With r2SCAN, we obtain for tetragonal Y2Ni3ZnGe4 [P-4m2] an E_hull of 0.0 meV/atom, a cohesive energy (E_coh) of 4.59 eV/atom, a total DOS at the Fermi energy of 0.35 per eV per atom, a bare electronic specific heat coefficient γ of 8.3 mJ/(mol K²) and a crystallographic density Dx of 7.27 g cm⁻³.
Calculations on a (0 1 0)-oriented surface of monoclinic CoFe2Se4 [C2/m] (8.7 Å thick) with PBEsol+DMFT yield a γel of 66.500 mJ/(mol K²).
Calculations on monoclinic Y2ScHfAs4 [P2/m] with r2SCAN yield an E_hull of 4 meV/atom, a cohesive energy (E_coh) of 5.36 eV/atom, a total DOS at the Fermi energy of 0.21 per eV per atom, a bare electronic specific heat coefficient γ of 4.08 mJ/(mol K²), a crystallographic density Dx of 6.57 g cm⁻³ and a SOC-corrected formation energy of -1.596 eV/atom.
With r2SCAN, we obtain for tetragonal TiSn2 [I4/mcm] an E_hull of 69 meV/atom, a cohesive energy (E_coh) of 3.92 eV/atom, a total DOS at the Fermi energy of 0.37 per eV per atom, a bare electronic specific heat coefficient γ of 2.61 mJ/(mol K²), a crystallographic density Dx of 6.78 g cm⁻³ and a SOC-corrected formation energy of -0.182 eV/atom.
With r2SCAN, we obtain for Sc2ZrAg [P4/mmm] an E_hull of 29 meV/atom, a cohesive energy (E_coh) of 4.27 eV/atom, a total DOS at the Fermi energy of 1.00 per eV per atom, a bare electronic specific heat coefficient γ of 9.48 mJ/(mol K²) and a crystallographic density Dx of 5.49 g cm⁻³.
With r²SCAN+U, we obtain for triclinic Mn2FeGaO6 [P1] a heat capacity at constant volume (50 K) of 17 J/(mol K), a heat capacity at constant volume (100 K) of 65 J/(mol K), a heat capacity at constant volume (200 K) of 148 J/(mol K), a heat capacity at constant volume (298 K) of 191 J/(mol K), a heat capacity at constant volume (600 K) of 232 J/(mol K) and a heat capacity at constant volume (1000 K) of 243 J/(mol K).
With r2SCAN, we obtain for orthorhombic Gd3BiO7 [Cmcm] a vibrational contribution to the entropy at 50 K of 23 J/(mol K), a vibrational contribution to the entropy at 100 K of 76 J/(mol K), a vibrational contribution to the entropy at 200 K of 179 J/(mol K), a vibrational contribution to the entropy at 298 K of 262 J/(mol K), a vibrational contribution to the entropy at 600 K of 433 J/(mol K) and a vibrational contribution to the entropy at 1000 K of 569 J/(mol K).
With r²SCAN+U, we obtain for Cu2CrF6 [Pnnm] an E_hull of 67 meV/atom, a total DOS at the Fermi energy of 0.43 per eV per atom, a bare electronic specific heat coefficient γ of 9.18 mJ/(mol K²) and a crystallographic density Dx of 4.26 g cm⁻³.
With r2SCAN, we obtain for hexagonal CaZn2 [P63/mmc] a heat capacity at constant volume (50 K) of 28.8 J/(mol K), a heat capacity at constant volume (100 K) of 55.8 J/(mol K), a heat capacity at constant volume (200 K) of 69.0 J/(mol K), a heat capacity at constant volume (298 K) of 72.3 J/(mol K), a heat capacity at constant volume (600 K) of 74.1 J/(mol K) and a heat capacity at constant volume (1000 K) of 74.7 J/(mol K).
With r2SCAN, we obtain for HfPdSi [Pnma] an αV/3 (300 K) of 8.157 ppm/K, a macroscopic Grüneisen parameter at 300 K of 1.903, a heat capacity at 300 K under constant pressure of 69.00 J/(mol K) and an entropy S at T = 298.15 K of 89.97 J/(mol K).
With r²SCAN+rVV10, we obtain for orthorhombic BaSrMnSe3 [Pnma] a vibrational contribution to the entropy at 50 K of 35.4 J/(mol K), a vibrational contribution to the entropy at 100 K of 98.4 J/(mol K), a vibrational contribution to the entropy at 200 K of 187.8 J/(mol K), a vibrational contribution to the entropy at 298 K of 244.8 J/(mol K), a vibrational contribution to the entropy at 600 K of 347.4 J/(mol K) and a vibrational contribution to the entropy at 1000 K of 423.6 J/(mol K).
Calculations on orthorhombic La3Ag4Al4 [Immm] with r2SCAN yield an E_hull of 55 meV/atom, a cohesive energy (E_coh) of 3.79 eV/atom, a total DOS at the Fermi energy of 0.75 per eV per atom, a bare electronic specific heat coefficient γ of 19.5 mJ/(mol K²) and a crystallographic density Dx of 6.11 g cm⁻³.
Calculations on PdSn with bismuth occupying 1 out of 12 tin sites with r2SCAN yield a volume change on formation from the elements of -8.87 %, a formation energy relative to the pure elements of -0.5423 eV/atom and an energy relative to the lowest-energy decomposition products of 0.0103 eV/atom.
Calculations on PuRuB4 [Pbam] with r2SCAN yield an E_hull of 5 meV/atom, a cohesive energy (E_coh) of 6.32 eV/atom, a total DOS at the Fermi energy of 0.35 per eV per atom, a bare electronic specific heat coefficient γ of 4.92 mJ/(mol K²), a crystallographic density Dx of 10.48 g cm⁻³ and a SOC-corrected formation energy of -0.622 eV/atom.
With PBEsol+DMFT, we obtain for Sc4Pd3In [R-3m] a γel of 10.520 mJ/(mol K²).
Calculations on tetragonal La8Ti [I4/mmm] with r2SCAN yield an E_hull of 92 meV/atom, a cohesive energy (E_coh) of 3.92 eV/atom, a total DOS at the Fermi energy of 1.26 per eV per atom, a bare electronic specific heat coefficient γ of 26.82 mJ/(mol K²) and a crystallographic density Dx of 6.16 g cm⁻³.
Calculations on tetragonal RhGaO4 [I41md] with PBEsol+DMFT yield a γel of 7.908 mJ/(mol K²).
Calculations on monoclinic BaPd6O12 [C2/m] with r2SCAN yield an E_hull of 3 meV/atom, a cohesive energy (E_coh) of 4.00 eV/atom, a total DOS at the Fermi energy of 0.34 per eV per atom, a bare electronic specific heat coefficient γ of 15.4 mJ/(mol K²) and a crystallographic density Dx of 6.85 g cm⁻³.
Calculations on monoclinic Pd2Pt2Au3 [C2/m] with r2SCAN yield an E_hull of 45 meV/atom, a cohesive energy (E_coh) of 4.29 eV/atom, a total DOS at the Fermi energy of 0.67 per eV per atom, a bare electronic specific heat coefficient γ of 10.99 mJ/(mol K²), a crystallographic density Dx of 17.62 g cm⁻³ and a SOC-corrected formation energy of -0.042 eV/atom.
With r2SCAN, we obtain for monoclinic ordered W0.5Mo0.5 [Cm] an E_hull of 11 meV/atom, a cohesive energy (E_coh) of 6.80 eV/atom, a total DOS at the Fermi energy of 0.44 per eV per atom, a bare electronic specific heat coefficient γ of 1.04 mJ/(mol K²), a crystallographic density Dx of 14.72 g cm⁻³ and a SOC-corrected formation energy of 0.011 eV/atom.
With PET-OMAD-S (machine-learned potential), we obtain for Ba2ScZrO6 [Fm-3m] a lowest Γ-point phonon frequency excluding acoustic modes (imaginary reported as negative) of 44.73 cm⁻¹, an αV/3 (300 K) of 7.190 ppm/K, a macroscopic Grüneisen parameter at 300 K of 1.181, a heat capacity at 300 K under constant pressure of 216.4 J/(mol K) and an entropy S at T = 298.15 K of 270.2 J/(mol K).
Calculations on monoclinic Pt8Si3B [Cm] (element: B) with a learned potential, harmonic, on a structure that the potential relaxed and DFT didn't yield a first phononic band gap edge ratio from a machine-learned interatomic potential (upper/lower, 1 when there is no gap) of 1.68, a MLIP zero-point energy E_ZPE of 38.8 meV/atom, a S_vib (298 K, MLIP) of 374 J/(mol K), a B-projected average phonon frequency ⟨ω⟩ (ML potential) of 456 cm⁻¹ and a √⟨u²⟩ per Cartesian direction for B at T = 298 K (machine-learned force field) of 0.085 Å.
Calculations on hexagonal AcPd2Al3 [P6/mmm] with r2SCAN yield an E_hull of 0.0 meV/atom, a cohesive energy (E_coh) of 4.57 eV/atom, a total DOS at the Fermi energy of 0.42 per eV per atom, a bare electronic specific heat coefficient γ of 5.94 mJ/(mol K²), a crystallographic density Dx of 7.43 g cm⁻³ and a SOC-corrected formation energy of -0.819 eV/atom.
With r2SCAN, we obtain for orthorhombic Sr3Pd3In8 [Immm] an E_hull of 43 meV/atom, a cohesive energy (E_coh) of 3.23 eV/atom, a total DOS at the Fermi energy of 0.32 per eV per atom, a bare electronic specific heat coefficient γ of 10.6 mJ/(mol K²) and a crystallographic density Dx of 7.07 g cm⁻³.